Computed values

r2SCAN run on ordered HfGa0.5Al0.5 (Amm2) finished: interband ε2 (0.5 eV) = 28, interband ε2 (0.75 eV) = 20, interband ε2 (1 eV) = 18, interband ε2 (1.25 eV) = 16, interband ε2 (1.5 eV) = 15, interband ε2 (2 eV) = 15
r2SCAN run on Cu3Rh3Se8 (R-3m) finished: interband ε2 (3 eV) = 10, interband ε2 (5 eV) = 4.3